First-principles data

crystal	symmetry	functional	remark	result
trigonal Pb2CaRb3F9	#164	r2SCAN	-	cell volume 307.3 Å³; number of atoms in the cell 15
tetragonal Pt2MnTi	#139	PET-OMat-S (machine-learned potential)	-	unit cell volume (Z = 2) 118.2 Å³
rhombohedral ScCsTe2	#166	HSE06	-	unit-cell volume (hexagonal axes, Z = 3) 432.5 Å³
tetragonal WTa3Si4As4	#99	LDA	-	cell volume (Z = 1) 184.0 Å³; volume per atom 15.33 Å³
tetragonal Hf2YN3	#139	r2SCAN	-	unit-cell volume (12 atoms) 148.9 Å³; volume per atom 12.41 Å³
D019 Mg3Y	-	mBEEF	-	unit cell volume (Z = 2) 199.5 Å³
FrRb3TeSe	I212121	MS0	-	volume of the unit cell (24 atoms) 1214 Å³
monoclinic Ga3Te2Se	#8	PBE+D3(BJ)	-	unit cell volume 671.1 Å³; number of atoms in the cell 24
Pb	Im-3m	PBEsol	-	unit cell volume (2 atoms) 59.90 Å³
orthorhombic CuNiSc	#63	N12	-	conventional cell volume (12 atoms) 172.7 Å³
tetragonal ZnLiRbS2	#119	r²SCAN+rVV10	-	volume of the conventional unit cell 211.1 Å³; number of formula units Z 2
TiIr2NbO8	Imm2	LDA	-	cell volume V 255.6 Å³; number of formula units Z 2
MnCo4Tl2In	Pmmm	r2SCAN	doubtful	unit cell volume 122.5 Å³; number of atoms in the cell 8
tetragonal Al2NiCo	#123	AM05	-	unit cell volume 45.98 Å³; number of formula units Z 1
LuOF	R-3m	r2SCAN	-	unit cell volume (hexagonal axes) 224.8 Å³; number of formula units Z 6
AuI	F-43m	PBEsol	-	cell volume 258.5 Å³; number of formula units Z 4
orthorhombic CNSeI	#36	r²SCAN+D4	-	volume of the conventional unit cell 422.4 Å³; number of atoms in the cell 16
tetragonal Cd2OSe	#122	PBE0	-	cell volume (Z = 4) 345.3 Å³
monoclinic TiSrC	#12	r2SCAN	-	volume of the conventional unit cell (Z = 12) 1009 Å³
Sc3BSb	Pm-3m	r2SCAN	-	conventional cell volume 99.10 Å³; number of formula units Z 1
orthorhombic TaSiC2	#25	LDA	-	conventional cell volume 45.02 Å³; number of formula units Z 1
Ba2AgZn6Ga	C2/m	r2SCAN	-	volume of the conventional unit cell (Z = 2) 460.4 Å³; volume per atom 23.02 Å³
rhombohedral BeK4As2	#166	PET-OMat-S (machine-learned potential)	-	cell volume V (hexagonal axes, Z = 3) 737.9 Å³
hexagonal Fe3As	#194	PET-OMat-S (machine-learned potential)	-	cell volume V 98.83 Å³; number of atoms in the cell 8
NdInSbN	P63mc	HSE06	-	unit cell volume 195.3 Å³; number of formula units Z 2; volume per atom 24.41 Å³
trigonal Zn4Hg3CdTe8	#156	r²SCANh	-	unit cell volume 508.0 Å³; number of atoms in the cell 16
BaCu3Ni4(P2O7)4	P2	r²SCAN+U	-	volume of the unit cell 491.0 Å³; number of atoms in the cell 44
α-quartz SiO2	P3221	MACE-MPA-0 (machine-learned potential)	-	volume of the unit cell (Z = 3) 120.4 Å³
Mg3TeSe2	Cc	r2SCAN	-	unit cell volume (Z = 4) 686.2 Å³
triclinic IrCd7Hg8Te8Se8	#1	r²SCAN+rVV10	-	cell volume V 984.3 Å³; number of formula units Z 1; volume per atom 30.76 Å³
Pb2InGaTe5	Cm	r²SCAN+rVV10	-	cell volume V (Z = 16) 4975 Å³
tetragonal Al4Ba	#139	optB86b-vdW	-	conventional cell volume (10 atoms) 234.9 Å³